We ran DFT (PBEsol) on A15 V3Ir [Pm-3n] and found that its unit cell volume (Z = 2) is 105.8 Å³. We ran OFR2 on CoPdNiSi6 [P3m1] and found that its unit cell volume is 122.8 Å³, its number of formula units Z is 1 and its volume per atom is 13.64 Å³. When CaV2O(PO4)2 [Pnma] is calculated with r2SCAN+U, the unit cell volume is 672.6 Å³, the number of atoms in the cell is 56 and the volume per atom is 12.01 Å³. We ran r2SCAN meta-GGA on In2AlP2As [Cm] and found that its unit cell volume is 295.8 Å³ and its number of atoms in the cell is 12. We ran r2SCAN meta-GGA on U2AsN2 [I4/mmm] and found that its unit cell volume is 173.1 Å³, its number of formula units Z is 2 and its volume per atom is 17.31 Å³. When B2 ScAg [Pm-3m] is calculated with DFT (PBE), the unit cell volume (2 atoms) is 40.73 Å³. We ran r2SCAN+D4 on TaCl3 (tantalum trichloride) [C2/m] and found that its unit cell volume (16 atoms) is 376.8 Å³ and its volume per atom is 23.55 Å³. We ran r2SCAN+D3(BJ) on AsS2 [C2] and found that its unit cell volume is 561.3 Å³ and its number of atoms in the cell is 24. We ran PET-OMat-S+D3(BJ) (machine-learned potential) on HfZrS4 [C2/m] and found that its unit cell volume (12 atoms) is 259.9 Å³ and its volume per atom is 21.66 Å³. We ran revPBE+D3 on LaNiC2 (lanthanum nickel carbide) [Amm2] and found that its unit cell volume is 108.4 Å³ and its number of atoms in the cell is 8. When chalcopyrite copper aluminum telluride is calculated with HSE06+D3, the unit cell volume (Z = 4) is 420.6 Å³. We ran DFT (PBEsol) on Ti2MnIn [P4/mmm] and found that its unit cell volume is 62.39 Å³ and its number of formula units Z is 1.